| compound | method | remark | result | experiment |
|---|---|---|---|---|
| hexagonal AgCoO2(10-10) on top of cubic SrTiO3(110) | r²SCAN+rVV10 with HSE06 band edges | - | valence offset (film less substrate) 1.14 eV; conduction offset (film less substrate) 0.598 eV | - |
| monoclinic Nb2O5(100) on top of rhombohedral AlF3(0001) | r²SCAN+rVV10 with HSE06 band edges | - | valence offset (film less substrate) 3.82 eV; conduction offset (film less substrate) -2.82 eV | - |
| P-1 Ca2V2O7(001) on I4/mmm Na2HgO2(110) | r²SCAN+rVV10 with HSE06 band edges | - | valence offset (film less substrate) -1.05 eV; conduction offset (film less substrate) 0.672 eV | - |
| P-4m2 InGaP2(112) [zincblende (110)] on F-43m BeTe(110) | r²SCAN+rVV10 with dielectric-dependent hybrid r²SCAN band edges | not checked against measurements | valence offset (film less substrate) -0.04 eV; conduction offset (film less substrate) -0.87 eV | - |
| P63/mmc InGaO3(0001) on C2/c BiO2(100) | r²SCAN+rVV10 with HSE06 band edges | - | valence offset (film less substrate) -0.25 eV; conduction offset (film less substrate) 0.74 eV | - |
| cubic SrTiO3(100) on top of tetragonal AlInP2(100) [zincblende (110)], fit 3 | r²SCAN+rVV10 with HSE06 band edges | - | valence offset (film less substrate) -2.12 eV; conduction offset (film less substrate) -0.975 eV | - |
| Fm-3m CaF2(111) on P63mc CdBr2(0001) [4H polytype] | r²SCAN+rVV10 with HSE06 band edges | - | valence offset (film less substrate) -1.29 eV; conduction offset (film less substrate) 4.31 eV | - |
| hexagonal CuAlO2(10-10) on top of tetragonal BaTiO3(100) | r²SCAN+rVV10 with HSE06 band edges | - | valence offset (film less substrate) 1.77 eV; conduction offset (film less substrate) 1.99 eV | - |
| cubic NaF(100) on top of tetragonal Na2HgO2(001), fit 2 | r²SCAN+rVV10 with HSE06 band edges | - | valence offset (film less substrate) -2.97 eV; conduction offset (film less substrate) 3.08 eV | - |
| monoclinic Cu2GeS3(010) on top of cubic InAs(110) | r²SCAN+rVV10 with HSE06 band edges | - | valence offset (film less substrate) 0.26 eV; conduction offset (film less substrate) 1.20 eV | - |
| P-3m1 La2O2S(0001) on Pnma YCuS2(001), fit 3 | r²SCAN+rVV10 with HSE06 band edges | - | valence offset (film less substrate) -0.0751 eV; conduction offset (film less substrate) 1.36 eV | - |
| body-centered cubic Ag3PO4(100) on top of chalcopyrite MgGeP2(001) | r²SCAN+rVV10 with HSE06 band edges | - | valence offset (film less substrate) -0.210 eV; conduction offset (film less substrate) -0.526 eV | - |
| orthorhombic PdF4(110) on top of monoclinic V2O5(001) | r²SCAN+rVV10 with HSE06 band edges | - | valence offset (film less substrate) -1.05 eV; conduction offset (film less substrate) -0.93 eV | - |
| monoclinic Cu2GeS3(010) on top of cubic SiC2N4(110) | r²SCAN+rVV10 with HSE06 band edges | - | valence offset (film less substrate) 1.74 eV; conduction offset (film less substrate) -2.60 eV | - |
| cubic RuTe2(111) on top of hexagonal MoSe2(0001) | r²SCAN+rVV10 with HSE06 band edges | - | valence offset (film less substrate) -0.49 eV; conduction offset (film less substrate) -1.19 eV | - |
| Pnma GdAlO3(100) on Fd-3m ZnAl2S4(110) | r²SCAN+rVV10 with HSE06 band edges | 4f levels left out | valence offset (film less substrate) -0.47 eV; conduction offset (film less substrate) 2.95 eV | - |
| Pm-3m KMgH3(110) on Pnma CaZrO3(100) | r²SCAN+rVV10 with HSE06 band edges | - | valence offset (film less substrate) 1.77 eV; conduction offset (film less substrate) -0.242 eV | - |
| orthorhombic Si2N2O(110) on top of cubic AlP(110) | r²SCAN+rVV10 with HSE06 band edges | - | valence offset (film less substrate) -1.33 eV; conduction offset (film less substrate) 3.06 eV | - |
| cubic CaO(100) on top of hexagonal ScAl3C3(10-14), fit 2 | r²SCAN+rVV10 with HSE06 band edges | - | valence offset (film less substrate) -3.61 eV; conduction offset (film less substrate) 0.969 eV | - |
| cubic CaSe(100) on top of cubic GaAs(110) | r²SCAN+rVV10 with HSE06 band edges | - | valence offset (film less substrate) -0.00249 eV; conduction offset (film less substrate) 1.54 eV | - |
| P-3m1 MgCl2(0001) on R-3c AlF3(0001) | r²SCAN+rVV10 with HSE06 band edges | - | valence offset (film less substrate) 5.51 eV; conduction offset (film less substrate) 1.76 eV | - |
| tetragonal ZnGeP2(110) on top of tetragonal AgGaS2(110) | r²SCAN+rVV10 with dielectric-dependent hybrid r²SCAN band edges | this method missed its lab check | valence offset (film less substrate) 0.95 eV; conduction offset (film less substrate) 0.17 eV | - |
| Fm-3m SrO(100) on R-3m KPrO2(0001), fit 2 | r²SCAN+rVV10 with HSE06 band edges | 4f levels left out | valence offset (film less substrate) -1.74 eV; conduction offset (film less substrate) -1.99 eV | - |
| trigonal MgAl2C2(0001) on top of cubic Li2Te(111) | r²SCAN+rVV10 with HSE06 band edges | - | valence offset (film less substrate) 0.36 eV; conduction offset (film less substrate) -0.04 eV | - |
| tetragonal ZnSnP2(110) on top of cubic AlAs(110) | HSE06 | not checked against measurements | valence offset (film less substrate) 0.17 eV; conduction offset (film less substrate) -0.08 eV | - |
| CaFe2O4-type SrY2O4(001) on top of rhombohedral AlF3(11-20) | r²SCAN+rVV10 with HSE06 band edges | - | valence offset (film less substrate) 4.69 eV; conduction offset (film less substrate) -0.753 eV | - |
| Pnna BiNbO4(010) on P2/c YTaO4(001) | r²SCAN+rVV10 with HSE06 band edges | - | valence offset (film less substrate) 2.63 eV; conduction offset (film less substrate) 1.14 eV | - |
| cubic NaF(100) on top of hexagonal MoSe2(0001) | r²SCAN+rVV10 with HSE06 band edges | - | valence offset (film less substrate) -3.22 eV; conduction offset (film less substrate) 4.21 eV | - |
| rhombohedral Ba3Nb2O8(01-15) on top of cubic CrN(100) | r²SCAN+rVV10 with HSE06 band edges | - | valence offset (film less substrate) -3.29 eV; conduction offset (film less substrate) 1.28 eV | - |
| cubic NbRuSb(110) on top of tetragonal InGaSb2(100) [zincblende (110)] | r²SCAN+rVV10 with HSE06 band edges | - | valence offset (film less substrate) -0.17 eV; conduction offset (film less substrate) 0.72 eV | - |
| SiO2(001) [P4_12_12] on top of rhombohedral InSe(0001) | r²SCAN+rVV10 with HSE06 band edges | - | valence offset (film less substrate) -3.22 eV; conduction offset (film less substrate) 3.22 eV | - |
| cubic InSb(110) on top of cubic CdTe(110) | r²SCAN+rVV10 with HSE06 band edges | - | valence offset (film less substrate) 0.74 eV | the interface of InSb with CdTe: valence band offset = 0.87 eV (InSb's edge is the higher) |